DFT results

Q: What does PBEsol+DMFT give for SnNi2Sb in Pmmn, #59?
A: The Sommerfeld coefficient γ is 6.416 mJ/(mol K²).

Q: What does PBEsol+DMFT give for Ni2PtCo3 in I41/amd, #141 (+1.2% biaxial strain parallel to (001))?
A: The Sommerfeld coefficient γ is 142.62 mJ/(mol K²).

Task: estimate the PET-OMAD-S (machine-learned potential) result for InHgPSe in R3m, #160.
Answer: frequency of the lowest Γ-point optical mode (negative values denote imaginary frequencies) 31.29 cm-1, average linear thermal expansion coefficient at room temperature 4.499 ×10⁻⁶ K⁻¹, overall Grueneisen parameter (T = 300 K) 0.522, isobaric heat capacity C_p at room temperature 94.00 J/(mol K) and entropy at 298.15 K 162.88 J/(mol K)

Task: estimate the r2SCAN meta-GGA result for ScSe in P63/mmc, #194.
Answer: energy above the ground-state hull 0.0 meV per atom, cohesive energy of the solid 5.11 eV per atom, density of states at the Fermi level 0.45 per eV per atom, γ_band 2.10 mJ/(mol K²) and mass density 5.05 g/cc